First-principles data

Formula	Space group	Method	Result
MgRuSi	Fmmm, orthorhombic	r2SCAN	unscreened Drude ħω_p 1.54 eV; lowest principal unscreened plasma frequency 1.02 eV; lowest plasmon energy 19.39 eV; solar absorptance α_s (opaque) 58 %; VLT (10 nm film) 45 %; energy width ΔE of the hyperbolic window 0.06 eV
Ni2TaIn	P4/mmm, tetragonal	r2SCAN	unscreened Drude ħω_p 4.57 eV; lowest principal unscreened plasma frequency 4.29 eV; lowest plasmon energy 12.41 eV; solar absorptance α_s (opaque) 49 %; VLT (10 nm film) 24 %; energy width ΔE of the hyperbolic window 0.00 eV
Dy5NiPb3	P6_3/mcm, hexagonal	r2SCAN	unscreened Drude ħω_p 2.21 eV; lowest principal unscreened plasma frequency 1.70 eV; lowest plasmon energy 12.85 eV; solar absorptance α_s (opaque) 49 %; VLT (10 nm film) 29 %; energy width ΔE of the hyperbolic window 0.00 eV
La5PdAu2	Pbam	r2SCAN	unscreened Drude ħω_p 2.38 eV; lowest principal unscreened plasma frequency 2.05 eV; lowest plasmon energy 11.43 eV; negative of the ratio of the real to the imaginary part of the permittivity at 633 nm 0.64; solar absorptance α_s (opaque) 35 %; VLT (10 nm film) 33 %
Ca3Mg2Al4	C2/m	r2SCAN	unscreened Drude ħω_p 3.20 eV; lowest principal unscreened plasma frequency 2.66 eV; lowest plasmon energy 11.96 eV; negative of the ratio of the real to the imaginary part of the permittivity at 633 nm 0.42; solar absorptance α_s (opaque) 39 %; VLT (10 nm film) 24 %
La2CuZnO6	R-3, rhombohedral	r2SCAN	unscreened Drude ħω_p 1.99 eV; lowest principal unscreened plasma frequency 1.89 eV; lowest plasmon energy 10.01 eV; negative of the ratio of the real to the imaginary part of the permittivity at 633 nm 0.10; solar absorptance α_s (opaque) 64 %; VLT (10 nm film) 59 %
Rh6IrCu	P4/mmm, tetragonal	r2SCAN	unscreened Drude ħω_p 5.72 eV; lowest principal unscreened plasma frequency 4.88 eV; lowest plasmon energy 8.95 eV; negative of the ratio of the real to the imaginary part of the permittivity at 633 nm 1.0; solar absorptance α_s (opaque) 19 %; VLT (10 nm film) 11 %
LaNi2SnN	Cmcm, orthorhombic	r2SCAN	unscreened Drude ħω_p 2.57 eV; lowest principal unscreened plasma frequency 1.85 eV; lowest plasmon energy 14.07 eV; negative of the ratio of the real to the imaginary part of the permittivity at 633 nm 0.07; solar absorptance α_s (opaque) 48 %; VLT (10 nm film) 34 %